DFT results

Ni₂MnO₂(BO₃) (space group Pbam, #55) / r2SCAN+U / Bader partial charge averaged over Ni sites 1.36 e / Bader partial charge averaged over Mn sites 1.83 e / Bader partial charge averaged over B sites 2.41 e / Bader partial charge averaged over O sites -1.39 e
YPSe₂S₂ (space group P1̄, #2) / r2SCAN+rVV10 / Bader partial charge averaged over Y sites 2.01 e / Bader partial charge averaged over P sites 0.97 e / Bader partial charge averaged over Se sites -0.58 e / Bader partial charge averaged over S sites -0.91 e
Na₂RaSi₂O₆ (space group P2₁, #4) / r2SCAN meta-GGA / Bader partial charge averaged over Na sites 0.88 e / Bader partial charge averaged over Ra sites 1.68 e / Bader partial charge averaged over Si sites 3.30 e / Bader partial charge averaged over O sites -1.67 e
ScVN₂ (space group P6₃/mmc, #194) / r2SCAN meta-GGA / Bader partial charge averaged over Sc sites 1.80 e / Bader partial charge averaged over V sites 1.61 e / Bader partial charge averaged over N sites -1.71 e